revTPSS run on rhombohedral CdB2GeO6 (No. 148), beryllium-on-boron substitution (Be_B), substituted fraction x = 1/8 (remark: doubtful: it includes the strain energy of another functional's geometry) finished: substitution energy E_sub = 2.49 eV
r2SCAN run on tetragonal MgMn3C (No. 99) finished: orbital-resolved DOS at EF for Mn 3d (eV⁻¹ per Mn atom) = 0.46, orbital-resolved DOS at EF for C 2p (eV⁻¹ per C atom) = 0.056
r2SCAN+U run on tetragonal MnGaNbO6 (No. 102) finished: hydrostatic pressure coefficient of the energy gap = 22.0 meV/GPa, theoretical ∂Eg/∂(ln V) = -5.00 eV, theoretical dE_g^dir/d ln V = -5.00 eV, logarithmic volume derivative of the magnetic moment = 0.53, bulk modulus = 227 GPa
PBEsol run on hexagonal AuAg (No. 187) finished: volume = 16.8 Å3/atom
r2SCAN run on monoclinic Na4Cd2Si3O10 (No. 15) finished: ⟨V_Bader⟩(Na) = 9.0 Å^3, ⟨V_Bader⟩(Cd) = 16.1 Å^3, ⟨V_Bader⟩(Si) = 2.9 Å^3, ⟨V_Bader⟩(O) = 17.4 Å^3
r2SCAN+U+rVV10 run on monoclinic RbLiFe2Cl8 (No. 12) finished: maximum spin moment within an atomic sphere = 3.90 μ_B
r2SCAN with HSE06 band edges run on InP (001) with a WGe2 overlayer (remark: this method failed a lab check: a barrier's change between two contacts on one III–V crystal; this method failed a lab check: a barrier's change between two nitrides or other such compounds on Si or Ge) finished: φBn = 0.39 eV, φBp = 0.94 eV
r2SCAN run on monoclinic Cs2TaF7 (No. 15) finished: hole mass parallel to the c-axis = 17 m₀, hole eff. mass (b direction) = 33 m₀
r2SCAN run on wurtzite ZnO, sodium-vacancy pair (Na_Zn–V_Zn) (remark: a level of Na_Zn may be missing) finished: binding energy Eb ((Na_Zn-V_Zn)′′ formed from Na_Zn′ + V_Zn′, positive = bound) = -0.40 eV, binding energy Eb ((Na_Zn-V_Zn)′′′ formed from Na_Zn′ + V_Zn′′, positive = bound) = -0.77 eV
r2SCAN+rVV10 run on monoclinic Ba2CdBr6 (No. 14) finished: u_rms(Ba) along a at 298 K = 0.159 angstrom, Ba rms displacement from equilibrium along b, ⟨u_b²⟩^(1/2), at 298 K = 0.129 angstrom, 298 K rms displacement ⟨u_c²⟩^(1/2) of barium atoms = 0.144 angstrom, u_rms(Cd) along a at 298 K = 0.156 angstrom, Cd rms displacement from equilibrium along b, ⟨u_b²⟩^(1/2), at 298 K = 0.144 angstrom, 298 K rms displacement ⟨u_c²⟩^(1/2) of cadmium atoms = 0.147 angstrom
r2SCAN+U run on trigonal Li3Co2GaO6 (No. 164) finished: ΔE_hull = 19 meV per atom, theoretical density = 5.12 g/cm^3
r2SCAN run on hexagonal Mg3Ru2PdSn3 (No. 189) finished: real part of the dielectric function at 633 nm = 0.88, ε2 at 633 nm = 15
r2SCAN+rVV10 run on trigonal AlSiSe3 (No. 162) finished: number of electrons in occupied 3p states per Al atom = 1.7, number of electrons in occupied 3p states per Si atom = 2.4, number of electrons in occupied 4p states per Se atom = 4.5, centroid of the occupied Se 4p PDOS (E_VBM = 0) = -2.51 eV
r2SCAN run on V17S32 (P1) finished: elongation of the Wulff shape = 1.04, flatness of the equilibrium crystal shape = 1.95, proportion of the equilibrium particle surface occupied by the dominant facet type = 23 %, mean specific surface energy of the Wulff polyhedron = 0.27 J/m², formation energy at a particle size of 5 nm = -1.018 eV/atom
r2SCAN+rVV10 run on monoclinic TlRuOCl4 (No. 12) finished: density of states at the Fermi energy including spin-orbit interaction = 0.21 per eV per atom
PET-OMat-S (machine-learned potential) run on rhombohedral Zn3GaFeO6 (No. 160) finished: softest optical mode frequency at q = 0 (negative if unstable) = 58.47 cm^-1
HSE06+SOC run on Si0.84375Ge0.15625/Si0.875Sn0.125 heterojunction, strained to Si0.5Ge0.5 (001) finished: conduction band offset ΔEc (positive if lower in Si0.84375Ge0.15625) = 0.153 eV, valence band offset ΔEv (positive if lower in Si0.875Sn0.125) = -0.158 eV, theoretical band gap of Si0.84375Ge0.15625 = 0.849 eV, theoretical band gap of Si0.875Sn0.125 = 0.844 eV
HSE06+SOC run on AlN/Al0.875Ga0.125N heterojunction, strained to AlN (0001) (remark: this method failed a lab check: barrier for holes) finished: valence band offset ΔEv (positive if lower in Al0.875Ga0.125N) = -0.052 eV
r2SCAN run on tetragonal FeCo3Al4 (No. 123) finished: net magnetic moment μ = 0.10 Bohr magnetons per atom
r2SCAN+rVV10 run on C8H14O12Zn (P-1) finished: bulk modulus B0 = 28 GPa
r2SCAN run on monoclinic SrCa6Rh (No. 15) finished: shear modulus = 10.2 GPa, modulus of elasticity = 25.4 GPa, lateral contraction ratio ν = 0.25, theoretical density = 2.22 g/cm^3, bulk modulus = 16.9 GPa, universal anisotropy index A^U = 0.30
r2SCAN run on rhombohedral Rh2S3 (No. 167) finished: mean phonon frequency ⟨ω⟩ for Rh atoms = 193 cm^-1, mean phonon frequency ⟨ω⟩ for S atoms = 327 cm^-1
r2SCAN+D3(BJ) run on monoclinic ZrTiSe4 (No. 10), bismuth-on-zirconium substitution (Bi_Zr), substituted fraction x = 1/4 finished: lattice parameter along the a axis = 5.985 angstrom, b-axis lattice constant = 3.714 angstrom, lattice constant c = 6.473 angstrom, avg. dopant–NN distance (6 neighbors) = 2.847 angstrom, volume change per atom = 1.274 %
r2SCAN run on PdInSb (F-43m) finished: real part of the dielectric function at 633 nm = 11, ε2 at 633 nm = 26